Calculated properties

## Cs3PrHo2S6 (C2/m)
r2SCAN+rVV10 shifted to the HSE06 gap results
long-wavelength refractive index: 2.18
ion-clamped dielectric constant: 4.74
refractive index at 589 nm: 2.28
optical anisotropy Δn in the long-wavelength limit: 0.064
birefringence at a wavelength of 589 nm: 0.081
Abbe's number: 15

## trigonal MoVSn2S8 (P3m1)
HISS results
largest single-site spin moment (m_max): 1.407 μB

## (10-10) hexagonal LaPt3Al2 surface (P6/mmm), outermost layer Al, subsurface 2 Pt
r2SCAN results
workfunction: 4.20 eV

## tetragonal HfZrTiAg (P4mm)
r2SCAN results
mean net atomic charge of Hf from Bader analysis: 0.16 e
mean net atomic charge of Zr from Bader analysis: 0.34 e
mean net atomic charge of Ti from Bader analysis: 0.54 e
mean net atomic charge of Ag from Bader analysis: -1.04 e